Simulation summary

compound, symmetry, system, theory, remark, result
USnSe3, P21/m, -, r2SCAN+rVV10, -, site moments (U) 2.00 μB
FeTi₃Sn₂(PO₄)₆, "P1, no. 1", -, HSE06, -, electronic permittivity 3.47; refractive index 1.86; birefringence 0.040; reflectance below the gap 0.091; electronic polarisability 50.9 Å³ per formula unit
zinc telluride (ZnTe), -, Ta at the Zn position, DD-RSH-CAM, -, zero phonon line (hole capture at charge 0) 1.83 eV; relaxation energy (hole capture at charge 0) 0.26 eV; mean phonon energy (hole capture at charge 0) 16 meV; lower bound on the Huang Rhys factor (hole capture at charge 0) 16.7; classical barrier to nonradiative capture (hole capture at charge 0) 2.33 eV; emission peak if radiative (hole capture at charge 0) 1.57 eV
Hg₂Ni₂O₇, "Fd3̄m, no. 227", -, r²SCAN, -, largest atomic moment 0.38 μB; magnetisation 0.20 T; size of the spin polarisation at Fermi level 97 %; lead of parallel spins over the best other order 15 meV per magnetic atom
CdIn4P4S, R3m, -, r2SCAN with spin–orbit coupling, "The undoped crystal's own electrons and holes change the coefficient by 10 μV/K or more up to 10¹⁸ per cm³ at 900 K, and the second set's often at heavier doping and lower temperature too. Those values hang on the gap, and on giving electrons and holes the same relaxation time. r2SCAN usually makes a gap too narrow. HSE06 gives these bands a gap of 1.28 eV", undoped Seebeck coefficient with scattering by density of states (600 K) -770 μV/K; undoped Seebeck coefficient with scattering by density of states (900 K) -510 μV/K
MoZr3STe7, P3m1, -, r2SCAN+rVV10, -, density 6.338 g/cm³; mean distance to the nearest neighbour 2.805 Å; lattice constant a 3.840 Å; lattice constant c 26.57 Å; mean distance from the Mo site to its 6 nearest neighbours 2.777 Å
Nb2AsO6F, Imma, -, "HSE06 with spin-orbit coupling where it matters, over all directions", -, electron effective mass 0.77 electron masses
Fe₃Pt₄Si, "I4/mmm, no. 139", -, HSE06, -, magnetic moment 1.37 μB per atom